Simulation summary

Holes in SrSnF6 [Fm-3m] was studied in HSE06 + spin-orbit coupling (remark: The holes are so heavy that they may hop rather than move in bands, which the calculation assumes), where its maximum power factor per unit relaxation time (PF/τ) at 300 K equals 21 ×10¹⁰ W/(m K² s), its maximum power factor per unit relaxation time (PF/τ) at 600 K equals 22 ×10¹⁰ W/(m K² s) and its maximum power factor per unit relaxation time (PF/τ) at 900 K equals 19 ×10¹⁰ W/(m K² s). CsTlAg2Br3Cl [P1] was studied in DFT-HSE06, where its atomic volume equals 37.7 Å³ per atom. The (11-20) surface of layered LiRhO2 [R-3m] (9.1 Å film) was studied in TASK, where its surface electron affinity χ equals 3.57 eV. Within DFT-r2SCAN, CaNi5 [Cmcm] is found to have an atomic volume of 14.4 Å³ per atom. PdAuS$_2$ [R-3m] was studied in DFT-r2SCAN, where its unscreened Drude ħω_p equals 3.21 eV, its minimum unscreened plasma energy over polarizations equals 3.10 eV, its lowest plasmon energy equals 1.12 eV, its width Δ(ħω) of the transparency band above the plasmon equals 0.00 eV, its solar absorptivity of the opaque material equals 56 % and its VLT (10 nm film) equals 35 %. Within a dielectric-dependent hybrid + spin-orbit coupling, a CaSnO$_3$/LaScO$_3$ heterostructure, coherently strained to (001)-oriented LaScO$_3$ (remark: this method failed a lab check: barrier for electrons) is found to have a conduction-band offset (LaScO$_3$ minus CaSnO$_3$) of 2.327 eV. CsCaCO$_3$F [P-6m2] was studied in DFT (LDA), where its calculated band gap E$_g$ equals 4.14 eV. BaZn$_5$ [P6/mmm] was studied in DFT-r2SCAN, where its spectral width of the hyperbolic regime equals 0.00 eV and its average interband ε₂ between 800 and 2500 nm equals 37.